{"compound": "cubic barium nickel tungstate", "space_group": "Fm-3m", "method": "r2SCAN", "remark": "other calculations of this phase find no net moment", "total magnetic moment [μB per formula unit]": 1.95}
{"compound": "α-zirconium nitride iodide", "method": "vdW-DF-cx", "total magnetic moment [μB per formula unit]": 0.00}
{"compound": "rhombohedral CrFeAc2O6", "space_group": "R-3", "method": "r2SCANh", "total magnetic moment [μB per formula unit]": 2.0}
{"compound": "tetragonal Cu2Pd3Ni", "space_group": "P4/mmm", "method": "r2SCAN", "remark": "the magnetic order is undecided", "total magnetic moment [μB per formula unit]": 1.49}
{"compound": "Ge3Te2O12", "space_group": "P21/c", "method": "HSEsol", "total magnetic moment [μB per formula unit]": 0.00}
{"compound": "cubic ZrCu4Te4", "space_group": "P-43m", "method": "r2SCAN", "total magnetic moment [μB per formula unit]": 0.00}
{"compound": "rhombohedral CoNiSe2", "space_group": "R-3m", "method": "HSE06", "remark": "another spin order may be lower", "total magnetic moment [μB per formula unit]": 1.00}
{"compound": "cubic InTi3O", "space_group": "Pm-3m", "method": "r2SCAN", "remark": "the magnetic order is undecided", "total magnetic moment [μB per formula unit]": 3.09}